DFT results

At the WC level, Sc₂Ru₄GaTl [No. 123] (remark: doubtful: it includes the strain energy of another functional's geometry) shows a heat of formation of -0.22 eV atom⁻¹.
At the r2SCAN level, ordered RhSb₀.₅As₀.₅ [No. 26] shows a heat of formation of -0.50 eV atom⁻¹.
At the r2SCAN level, Li2Mg3SnP4 [P-3m1] shows a heat of formation of -0.62 eV atom⁻¹.
According to PBEsol, GdMnRuGe₂ [No. 119] has a heat of formation of -0.61 eV atom⁻¹.
According to r2SCAN, ordered Mg₀.₄Zn₀.₆Se₀.₆Te₀.₂S₀.₂ [No. 8] has a heat of formation of -1.02 eV atom⁻¹.
According to r2SCAN, Li₄CuOsO₆ [No. 5] has a heat of formation of -1.64 eV atom⁻¹.
At the r2SCAN level, Ba₃AcIr₂O₉ [No. 194] shows a heat of formation of -2.27 eV atom⁻¹.
According to LDA, Ni₂AuCu [No. 123] (remark: doubtful: it includes the strain energy of another functional's geometry) has a heat of formation of 0.08 eV atom⁻¹.
At the r2SCAN level, Gd4Zr3O12 [P-1] shows a heat of formation of -3.77 eV atom⁻¹.
At the SevenNet-0 (machine-learned potential) level, LaZrNO2 [I212121] shows a heat of formation of -2.76 eV atom⁻¹.
At the r2SCAN+rVV10 level, Hf2Bi [I4/mmm] (remark: doubtful: it includes the strain energy of another functional's geometry) shows a heat of formation of -0.15 eV atom⁻¹.
At the r2SCAN level, Sr3EuIrO6 [R-3c] shows a heat of formation of -2.60 eV atom⁻¹.